DFT results

| compound | space group | case | method | remark | result |
|---|---|---|---|---|---|
| Au2ScMgSi2 | P-6m2, no. 187 | - | DFT (r2SCAN) | - | minimum optical phonon frequency ω_min at the Γ point (imaginary modes negative) 76.97 cm-1 |
| delafossite ScAgO2 | - | holes | r2SCAN+SOC | - | Seebeck coefficient α for a doping density of 1e+18/cm³ at 300 K 672 μV/K; Seebeck coefficient α for a doping density of 1e+19/cm³ at 300 K 474 μV/K; Seebeck coefficient α for a doping density of 1e+20/cm³ at 300 K 281 μV/K; Seebeck coefficient α for a doping density of 1e+21/cm³ at 300 K 122 μV/K |
| ThNiSn | F-43m | (210) surface, no spin | DFT (r2SCAN) | may be polar | surface energy σ 1.5 J/m² |
| IrRuYP2 | I-4m2, no. 119 | - | DFT (r2SCAN) | - | bulk modulus K 191 GPa |
| TiRh2Sn2 | Pmmn | - | DFT (r2SCAN) | - | shortest Rh–Sn distance 2.62 Å; shortest Ti–Rh distance 2.62 Å |
| K2NaPuF8 | I4/mmm | - | DFT (r2SCAN) | - | ab-plane effective electron mass 14 m_e |
| TiCu4Se4 | I-42m, no. 121 | - | r2SCAN+rVV10 | - | mass per unit volume 5.88 g cm⁻³; decomposition energy (negative if stable) -8 meV atom⁻¹; cohesive energy 4.15 eV/atom |
| In3Cu2PtSc3 | P-62m, no. 189 | - | DFT (r2SCAN) | - | interband contribution to ε2 at 3 eV 10; interband contribution to ε2 at 5 eV 8.6 |
| ReThB4 | Cmmm, no. 65 | holes | r2SCAN+SOC | The undoped crystal's own electrons and holes change the coefficient by 10 μV/K or more up to 10²¹ per cm³ at 300 K, up to 10²¹ at 600 K and up to 10²¹ at 900 K, and the second set's often at heavier doping and lower temperature too. Those values, of which some even have their sign reversed, hang on the overlap, and on giving electrons and holes the same relaxation time. r2SCAN can close a real gap. HSE06 gives these bands no gap | Seebeck coefficient α for a doping density of 1e+18/cm³ at 900 K -13 μV/K; Seebeck coefficient α for a doping density of 1e+19/cm³ at 900 K -13 μV/K; Seebeck coefficient α for a doping density of 1e+20/cm³ at 900 K -13 μV/K; Seebeck coefficient α for a doping density of 1e+21/cm³ at 900 K -14 μV/K |
| Mo2O5 (molybdenum(V) oxide) | Pmmn, no. 59 | at 300 kelvin | r2SCAN+U+rVV10 | - | Λ_median of heat-carrying phonons 34 nm; v_median of heat-carrying phonons 3.0 km/s; median lifetime of the phonons responsible for heat conduction 9.9 ps |
| Sn2Ba6OS | Fm-3m, no. 225 | - | r2SCAN+rVV10 | - | electric field gradient (EFG) Vzz at barium nuclei -14.9 ×10²¹ V/m²; asymmetry parameter of the electric field gradient at Ba 0.00; Ba quadrupolar coupling constant CQ (absolute value) 85.0 MHz; maximum barium nuclear quadrupole resonance (NQR) frequency 42.5 MHz; electric field gradient (EFG) Vzz at tin nuclei 0.00 ×10²¹ V/m²; electric field gradient (EFG) Vzz at oxygen nuclei 0.00 ×10²¹ V/m² |
| LaY2ScSe4 | P2/m | - | hybrid DFT (HSE06) | - | calculated band gap Eg 0.0 eV |
| AgZn2GaSe4 | I-42m | Si on Ga's site, in the growth that favours it most | r2SCAN with HSE06 band edges | - | energy of defect formation with the Fermi level at the gap centre 0.33 eV |
| L12 Pd3Fe(1 1 1) slab | - | - | DFT (r2SCAN) | - | E_vac − EF 4.9 eV |
| YInTe2 | R3m, no. 160 | lattice fixed to that of InBiTe2 | vdW-DF2 | - | minimum optical phonon frequency ω_min at the Γ point (imaginary modes negative) 38.91 cm-1 |
| SnV2P4O14 | P1, no. 1 | - | r2SCAN+U | - | electric field gradient (EFG) Vzz at tin nuclei -8.71 ×10²¹ V/m²; asymmetry parameter of the electric field gradient at Sn 1 |
| VSrAsO6 | P312, no. 149 | - | DFT (r2SCAN) | - | average volume per atom 13 Å³ per atom |
| Ce2S5 | P4_2/nmc, no. 137 | - | DFT (r2SCAN) | - | average volume per atom 21 Å³ per atom |
| Si(001)/NiSi(001) heterointerface with S atoms occupying Si sites | - | sheet concentration of 0.56×10¹⁴ atoms/cm² | DFT (r2SCAN) | a nearly equal site gives another shift; the contact is strongly strained; the reference site may not be converged; an idealized interface; this method failed its lab check | segregation energy relative to bulk silicon -2.05 eV; interfacial segregation energy relative to bulk NiSi -1.76 eV |
| Nb2W5Mo5 | C2/m | - | DFT (r2SCAN) | - | stiffness matrix element C46 -0.2 GPa |
| SiOF2 | P2_1, no. 4 | - | r2SCAN+rVV10 | - | Bader partial charge averaged over Si sites 3.38 e; Bader partial charge averaged over O sites -1.66 e; Bader partial charge averaged over F sites -0.86 e |
| SrPdAl6 | P4/mmm | (102) surface | DFT (r2SCAN) | on (102), next to Al and Sr | r2SCAN H2* dissociation barrier 0.31 eV; H2 dissociation barrier starting from the gas-phase molecule at the r2SCAN level 0.22 eV; adsorption energy ΔE_ads of H2 dissociated into neighboring fragments, calculated with r2SCAN -0.66 eV; ETS for H2 dissociation in r2SCAN 0.22 eV |
| Ti3SiC | Pm-3m, no. 221 | - | DFT (PBEsol) | - | ΔEf -0.7 eV/atom |
| In3AuZr4(0 0 1) slab | P4/mmm, no. 123 | - | DFT (r2SCAN) | - | surface energy σ 1.9 J/m² |
| Sc2BiO2 | I4/mmm, no. 139 | - | PBEsol with the coupling to phonons, with spin-orbit coupling | - | γ (with SOC) 2.12 mJ/(mol K²) |
| BaNb4O6(001)/WSe2(0001) stack | - | - | r2SCAN+rVV10 | - | shortest interatomic distance across the interface 2.86 Å; interface dipole Δ -0.93 eV |
| LaCu2(10-10)/Zn2SnO4(010) [spinel (110)] stack | - | - | r2SCAN+rVV10 | - | shortest interatomic distance across the interface 2.22 Å; interface dipole Δ -1.31 eV |
| V4Y3GdO16 | C222, no. 21 | - | r2SCAN+U | - | mass per unit volume 4.55 g cm⁻³; decomposition energy (negative if stable) 1 meV atom⁻¹ |
| BaSrCrNbO6 | F-43m | - | PBEsol+DMFT | not the ground state | largest lasting magnetic moment of any d shell in the paramagnetic regime 2.891 Bohr magnetons; largest instantaneous d-electron local moment 3.047 Bohr magnetons |
| ZrSn2Ga | I4/mmm | - | HSEsol | - | C44 6.96 GPa |
| NdNa3Br6(0001) slab | R3, no. 146 | - | r2SCAN+rVV10 | - | surface energy σ 0.2 J/m² |
| InAs1−xPx (x = 0.125)/AlAs1−xSbx (x = 0.5625) on InP(001) | - | - | HSE06+SOC | - | conduction-band edge of the second layer above that of the first layer 1.012 eV; valence-band edge of the first layer above that of the second layer 0.020 eV; calculated energy gap of the first layer 0.447 eV; calculated energy gap of the second layer 1.480 eV |